We ran PET-OMat-S (machine-learned potential) on Al₅AsN₃P (Imm2) (+1% (010) biaxial strain) and found that its strain energy is 1.834 meV atom⁻¹ and its mean in-plane stress (negative in compression) is 2.009 GPa.
We ran r2SCAN on Sc3IrIn2Al3 (P-62m) and found that its 3d orbital population per Sc atom (occupied states) is 1.8, its Sc 3d-band center vs. EF (occupied states) is -1.67 eV, its 5d orbital population per Ir atom (occupied states) is 8.1, its Ir 5d-band center vs. EF (occupied states) is -2.91 eV, its 5s orbital population per In atom (occupied states) is 1.1 and its In 5s-band center vs. EF (occupied states) is -6.07 eV.
When HgPb₃Sn₂Te₆ (C2/m) is calculated with vdW-DF2, the theoretical band-gap energy is 0.00 eV.
We ran r2SCAN+rVV10 on cubic PmPo(100) covered by bcc Na(100) and found that its ideal work of separation (W_sep) is 0.408 J/m², its closest atomic contact across the interface is 3.07 Å and its contact potential difference Φ(Na) − Φ(PmPo) is -0.686 eV.
We ran r2SCAN+D4 on AsIn₃S₃ (Cm) (remark: doubtful) and found that its static dielectric constant is 12.7.
When monoclinic TaON(111) covered by α-Pt₂Si(100) is calculated with r2SCAN+rVV10, the closest atomic contact across the interface is 1.76 Å and the interface dipole is 0.545 eV.
We ran r2SCAN on ordered Sn₀.₅Ge₀.₅O₂ (Cmmm) (calculated at 600 K) and found that its phonon thermal conductivity along the a axis is 15 W m-1 K-1, its phonon thermal conductivity along b is 12 W m-1 K-1 and its κ_lat (c axis) is 17 W m-1 K-1.
We ran r2SCAN on CaNiRhSi₂ (I4̄m2) and found that its Ca 3d partial density of states at the Fermi level per eV per Ca atom is 0.32, its Ni 3d partial density of states at the Fermi level per eV per Ni atom is 0.77, its Rh 4d partial density of states at the Fermi level per eV per Rh atom is 0.62 and its Si 3p partial density of states at the Fermi level per eV per Si atom is 0.39.
We ran r2SCAN with HSE06 band edges on a film of largely disordered Pb₃Ti on a-Al₂O₃, interfacial oxygen 2 nm⁻² (remark: a learned potential made the glass; doubtful) and found that its φBp is 4.243 eV.
When GeP₂Sc₄ (Cmcm) is calculated with r2SCAN, the theoretical band-gap energy is 0.00 eV.
We ran r2SCAN on B2 InPd(111) surface (Pd termination above In and, on the other side, In termination above Pd) and found that its mean E_surf is 1.07 J/m² and its average isotropic surface stress (positive = tensile) is 2.1 N/m.
We ran r2SCAN shifted to the HSE06 gap on CF₂TbTm (P3m1) (remark: 4f levels left out) and found that its theoretical offset of the absorption onset above the band gap is 0.19 eV, its photon energy at which the direct absorption coefficient reaches 10 μm⁻¹ is 2.27 eV, its α_dir(589 nm) is 0.00 per μm and its η_max of an ideal 0.5 μm thick solar cell (direct transitions only) is 17.8 %.
When Cu₄PdU (F4̄3m) is calculated with r2SCAN, the theoretical band gap with SOC is 0.00 eV.
We ran r2SCAN on GeNiSm (Pnma) and found that its average volume per atom is 18.4 Å³/atom.
When IrMg₃Rh₂ (Cmmm) is calculated with AM05, the density of states N(E) averaged over approximately EF ± 0.2 eV is 0.782 states/eV per atom.
We ran LDA on HgMg₄STe₄ (R3m) and found that its formation enthalpy is -0.76 eV per atom.
We ran r2SCAN on AmBiO₆Ra₂ (C2/m) and found that its cohesive energy (E_coh) is 4.95 eV per atom, its ρ is 9.60 g/cc and its SOC-corrected formation energy is -2.497 eV per atom.
We ran r2SCAN+U on K₂Ni₂O₆Te (C2/m) and found that its hull distance is 0.0 meV atom⁻¹, its ρ is 4.67 g/cc and its SOC-corrected formation energy is -1.523 eV per atom.
We ran r2SCAN+rVV10 with HSE06 band edges on a hexagonal WS₂(0001)/hexagonal AlN(0001)A junction and found that its valence band offset (WS₂ relative to AlN) is 0.75 eV and its conduction band offset (WS₂ relative to AlN) is -3.39 eV.
When AuLa₂Si (Amm2) is calculated with r2SCAN, the 11 component of the elastic stiffness tensor in Voigt notation is 93.9 GPa, the 12 component of the elastic stiffness tensor in Voigt notation is 55.4 GPa, the 13 component of the elastic stiffness tensor in Voigt notation is 38.9 GPa, the 22 component of the elastic stiffness tensor in Voigt notation is 106 GPa, the 23 component of the elastic stiffness tensor in Voigt notation is 50.5 GPa and the 33 component of the elastic stiffness tensor in Voigt notation is 94.8 GPa.
When Sb4(P2Se6)3 (P21/c) is calculated with r2SCAN+rVV10, the me*[010] is 0.58 mₑ, the electron m* at 9° relative to the a axis is 1.0 mₑ and the electron effective mass along a direction 9° from the reciprocal axis c* is 6.5 mₑ.
When B₉Ba₃O₁₈Sc (P6₃/m) is calculated with r2SCAN (remark: has imaginary modes; without LO-TO splitting), the highest Γ-point phonon frequency is 1552 cm⁻¹.
When Ga₂O₄V (Imma) is calculated with r2SCAN+rVV10, the formation enthalpy is -2.19 eV per atom.
We ran r2SCAN+rVV10 with HSE06 band edges on antisite germanium on the tellurium sublattice in GeTe₄Y₄ (C2/m) (4i site, fractional coordinates 0.19, 0, 0.8, growth regime where this defect forms most readily) (remark: further charges may be stable) and found that its formation energy at the VBM for charge state -1 is 1.91 eV and its formation energy at the VBM for charge state -2 is 2.20 eV.
We ran r2SCAN+rVV10 on AsSe₅ (Cm) and found that its CIE L* is 71, its redness (a*) is 1, its color parameter b* is -5 and its C* (CIELAB color) is 5.
We ran PBEsol on AlGaSe₃ (Cc) (remark: doubtful) and found that its hole effective mass (harmonic mean over directions) is 0.485 mₑ.
We ran r2SCAN with spin–orbit coupling on Cl₄FRb₂V (P4/mmm) and found that its m_orb(V) for M ∥ c is -0.034 Bohr magnetons.
When HgMgTe₅Zn₃ (Imm2) is calculated with PET-MAD-S 1.6 (machine-learned potential) (remark: without LO-TO splitting), the highest Γ-point phonon frequency is 293 cm⁻¹.
When CaGeNSr₂ (P4/mmm) is calculated with r2SCAN+rVV10, the formation enthalpy is -0.76 eV per atom.
When AlCuPdSr(101̄4) surface (R3m) (half a plane of Cu termination above SrAl) is calculated with r2SCAN, the WF is 3.16 eV.
We ran PBEsol on ScTlZr₄ (Cmmm) and found that its formation enthalpy is -0.14 eV per atom.
When amorphous Ge₀.₃₅Sb₀.₃₁Se₀.₂₅S₀.₀₉ is calculated with r2SCAN+rVV10 (remark: a learned potential made the glass), the mass density is 5.095 g/cc, the Young's modulus E is 32.789 GPa, the average coordination number is 3.063, the average bond distance is 2.575 Å and the per-atom formation energy is -0.033 eV per atom.